Calculated properties

r²SCAN predicts that Na₂CoAlO₄ in No. 13 has a volume of 9.3 Å³ per atom.
GGA-PBEsol predicts that TaMo₂O₈ in No. 12 has a volume of 16.2 Å³ per atom.
r²SCAN predicts that Pd₂PtTe₂ in No. 72 has a volume of 20.1 Å³ per atom.
r²SCAN gives Ca2Au2Zn3 in C2/m a volume of 20.2 Å³ per atom.